r2SCAN meta-GGA gives LaMgSi (space group Pnma) a field gradient Vzz (La) of 6.81 ×10²¹ V/m², a field gradient's asymmetry (La) of 0.05, a quadrupole coupling size (La) of 33.9 MHz, a highest NQR line (La) of 7.27 MHz, a field gradient Vzz (Mg) of 0.68 ×10²¹ V/m² and a field gradient's asymmetry (Mg) of 0.72. r2SCAN meta-GGA predicts that tetragonal SrPdAuGa2 (space group P4/nmm) has a resistivity times mean free path along worst axis of 20.0 ×10⁻¹⁶ Ω m². r2SCAN meta-GGA predicts that cubic TiFeZn4 (space group F-43m) has a states at the Fermi level of 0.38 per eV per atom. r2SCAN meta-GGA predicts that tetragonal Ti3Co2Ag (space group P4/mmm) has a states at the Fermi level per eV per atom of its element (Ti 3d) of 0.90, a states at the Fermi level per eV per atom of its element (Co 3d) of 0.22 and a states at the Fermi level per eV per atom of its element (Ag 4d) of 0.067. optB88-vdW predicts that Bi_Sc in orthorhombic SrSc2O4 (space group Cmcm) (1 in 12) has a substitution energy of 7.0 eV. r2SCAN meta-GGA gives monoclinic Ba2InPaS6 (space group P2_1/c) an electronic permittivity of 6.38, a lowest optical vibration of 49 cm⁻¹, a highest vibration at Γ, with the longitudinal shift of 387 cm⁻¹, a largest principal refractive index of 2.53 and a mean Born charge of In of 4.70 e. r2SCAN meta-GGA predicts that rhombohedral Zr2VMn3 (space group R-3m) has an electrons per atom (filled shells, Zr 4d) of 3.2, a band centre from the Fermi level (filled shells, Zr 4d) of -1.77 eV, an electrons per atom (filled shells, V 3d) of 3.9, a band centre from the Fermi level (filled shells, V 3d) of -1.75 eV, an electrons per atom (filled shells, Mn 3d) of 5.7 and a band centre from the Fermi level (filled shells, Mn 3d) of -2.32 eV. HSE06 hybrid DFT predicts that a random alloy of AgSc0.767In0.233O2 (space group R-3m) has a computed band gap with spin-orbit coupling of 3.10 eV, a least direct gap at the points calculated of 4.37 eV and a computed gap bowing of 0.41 eV. r2SCAN+U gives monoclinic Ti2WO6 (space group C2/m) a bulk over shear modulus of 2.01, a longitudinal sound speed of 7.76 km/s, a transverse sound speed of 4.24 km/s, a mean sound speed of 4.73 km/s, a Debye temperature of 640 K and a minimum lattice thermal conductivity of 1.9 W/(m K). r2SCAN meta-GGA gives tetragonal FeNi5As (space group P4/mmm) a volume of 12 Å³/atom. r2SCAN meta-GGA gives orthorhombic Sc2Pd2Ge3 (space group Cmcm) a resistivity times mean free path along worst axis of 39.4 ×10⁻¹⁶ Ω m². HSE06 hybrid DFT gives triclinic PbAl2(SeO3)4 (space group P1) a computed band gap of 5.3 eV. r2SCAN meta-GGA predicts that tetragonal AgCuIn2Te4 (space group I-42m) has an energy of formation of -0.4 eV/atom. LC-ωPBE predicts that Sr2BiSbO2S3 (space group P-1) (P-1 order with 80% unlike pairs) (remark: doubtful: it includes the strain energy of another functional's geometry) has an energy relative to the Cm order of -1.495 meV/atom. r2SCAN meta-GGA predicts that the P_In–Mg_In pair in ZB InP has a binding energy (positive if they attract) (Mg_In(-1) + P_In(+2) → Mg_In–P_In(+1)) of 0.58 eV, a binding energy (positive if they attract) (Mg_In(-1) + P_In(+1) → Mg_In–P_In(0)) of 0.36 eV and a binding energy (positive if they attract) (Mg_In(-1) + P_In(0) → Mg_In–P_In(-1)) of 0.14 eV. r2SCAN meta-GGA gives cubic LaYMg4 (space group F-43m) a unscreened plasma energy of free electrons of 3.24 eV, a lowest plasmon of 4.68 eV, a width of clear window above plasmon of 0.00 eV, a plasmonic quality −ε1/ε2 at 633 nm of 0.37, a sunlight absorbed by an opaque piece of 34 % and a daylight through a 10 nm film of 29 %.